Simulation summary

1. RbCdBiCl₆ (space group P312, No. 149): HSE06 cell volume V (Z = 1) 308.8 Å³
2. SnTe₂ (space group Pa3̄, No. 205): PET-OMAD-S (machine-learned potential) cell volume V (Z = 4) 418.2 Å³
3. CuY₂S₃ (space group P3̄m1, No. 164): PBEsol unit-cell volume (6 atoms) 113.5 Å³
4. Mg5HfIr6 (space group Cmmm): r2SCAN volume of the unit cell (24 atoms) 363.8 Å³, volume per atom 15.16 Å³